Calculated properties

TaNbAl6 (space group P4/mmm), on the lattice of TaNbW6 | HSE06 | lowest zone-center optical phonon frequency (negative if imaginary) -179.7 cm-1
Ge3Sn6C (space group R3m), at 3 GPa | PBEsol | lowest zone-center optical phonon frequency (negative if imaginary) 20.20 cm-1
Cu2CdSnSeTe3 (space group Cm) | PBEsol | lowest zone-center optical phonon frequency (negative if imaginary) 42.23 cm-1
Be4HgS5 (space group R3m) | r2SCAN | lowest zone-center optical phonon frequency (negative if imaginary) 33.42 cm-1